TiRuSi in P-62m
functional: mBEEF
calculated E_g: 0.00 eV

Ta8V in I4/mmm
functional: PET-OMat-S (machine-learned potential)
lowest optical-branch frequency at the BZ center (negative for an imaginary mode): 70.67 1/cm